Simulation summary

Calculations on Sb_{Bi} in tetragonal Bi2Sc2La2P (I4/mmm, no. 139) (1 of 10 replaced) with HISS yield an average DOS within approximately ±0.4 eV of the Fermi level of 0.643 states/eV per atom.
With r²SCAN, we obtain for Ti3MnC2As2 (P3m1) a PDOS(EF) of titanium 3d orbitals per eV per atom of Ti of 0.70, a PDOS(EF) of manganese 3d orbitals per eV per atom of Mn of 0.72, a PDOS(EF) of carbon 2p orbitals per eV per atom of C of 0.13, a PDOS(EF) of arsenic 4s orbitals per eV per atom of As of 0.013 and a PDOS(EF) of arsenic 4p orbitals per eV per atom of As of 0.28.
Calculations on tetragonal ZnIn (I41/amd, no. 141) (in the unit cell of InSn) with HSEsol yield an average DOS within approximately ±0.2 eV of the Fermi level of 0.450 states/eV per atom and a mean carrier speed at the Fermi energy of 13.44 10⁵ m/s.
With PET-OMat-S (machine-learned potential), we obtain for InGa2Al2P5 (I-4m2) (-1.5% biaxial strain in the (001) plane) a volume of 21.5 Å^3/atom.
With r²SCAN with spin–orbit coupling, we obtain for holes in orthorhombic ScLa2SbO7 (Imma, no. 74) a Seebeck coefficient (1e+18 cm⁻³ doping, 900 K) of 735 μV/K, a Seebeck coefficient (1e+19 cm⁻³ doping, 900 K) of 537 μV/K, a Seebeck coefficient (1e+20 cm⁻³ doping, 900 K) of 340 μV/K and a Seebeck coefficient (1e+21 cm⁻³ doping, 900 K) of 158 μV/K.
With r²SCAN, we obtain for the (11-21) surface of Ta5Nb2 (P6/mmm) a workfunction of 3.84 eV.
With HSE06, we obtain for tetragonal SnIn2ZnP4 (I-42m, no. 121) a hole Fermi surface complexity factor (HSE06) of 1.5, a HSE06 hole effective mass along the lightest direction of 0.52 mₑ, a mh* in the heaviest direction (HSE06) of 0.57 mₑ, a smallest HSE06 direct gap between the top two valence bands near the band edge of 0.02 eV, an assured hole Fermi surface complexity factor (HSE06) of 1.5 and an assured m*_DOS,h (HSE06) of 0.70 mₑ.
Calculations on RhO2 deposited on AlGaSb2 (110) with r²SCAN yield an interfacial energy of -4.95 J/m^2.
Calculations on monoclinic Pt8NiLa3 (Cm, no. 8) with r²SCAN yield a PDOS(EF) of lanthanum 5d orbitals per eV per atom of La of 0.43, a PDOS(EF) of lanthanum 4f orbitals per eV per atom of La of 0.054, a PDOS(EF) of nickel 3d orbitals per eV per atom of Ni of 0.79 and a PDOS(EF) of platinum 5d orbitals per eV per atom of Pt of 0.40.
Calculations on Hf4ZrTi3 (Pmm2) with r²SCAN yield a total spin magnetic moment with spin-orbit coupling of 0.72 μB per formula unit.
With G0W0+BSE, we obtain for rhombohedral AuLi3Se2 (R-3c, no. 167) a refractive index at 589 nm including excitonic effects of 2.636.
With r²SCAN, we obtain for the (010) surface of Mg3TaRh4 (Pmmm) (ending in Mg2Rh2 over MgTaRh2) a workfunction of 4.04 eV.